Formula; Symmetry; System; Functional; Surface HSE06-calculated ionization energy (IE) [eV]; Depth of the HSE06 conduction band edge below the vacuum level at the most stable surface [eV]
RbGdW2O8; C2/c; (110) surface; HSE06, as a correction to r²SCAN+U+rVV10; 8.41; 3.32
CuAl2AsSe2; I-4m2; (001) surface; HSE06, as a correction to r²SCAN+rVV10; 5.36; 3.43